First-principles data

formula & space group & functional & mean linear thermal expansion at 300 K [ppm/K] & mean linear thermal expansion from 300 to 1000 K [ppm/K] & fully quasi harmonic thermal expansion at 300 K [ppm/K] & mean Gruneisen parameter at 300 K & thermal pressure at 300 K [MPa/K] & zero point swelling [% of volume] \\
\hline
zinc beryllium telluride (Zn3BeTe4) & P-43m, #215 & r2SCAN+rVV10 & 8.5 & 9.2 & 8.9 & 0.94 & 1.4 & 0.47 \\